r2SCAN predicts that CuAgLi2F6 [R-3] has a total magnetic moment of 0.00 μB/formula unit.

r2SCAN gives AgGaSiO5 [C2/c] a total spin moment per formula unit of 0.00 μB.

PBEsol predicts that CdGdCsSe3 [Cmcm] (remark: in its own antiferromagnetic order) has a magnetic moment per formula unit of 0.00 μB.

PBE gives Ag2CuCo [Fm-3m] (remark: another spin order may be lower) a net magnetic moment per formula unit of 1.59 μB.